Simulation summary

Calculations on C19H16CrO3Si [P-1] with r2SCAN+rVV10 yield a mean Bader charge (Cr) of 1.19 e, a mean Bader charge (Si) of 2.97 e and a mean Bader charge (O) of -1.24 e. Calculations on ZnAlF5 [C2/c, No. 15] with r²SCAN yield a mean Bader charge (Zn) of 1.56 e, a mean Bader charge (Al) of 2.65 e and a mean Bader charge (F) of -0.84 e.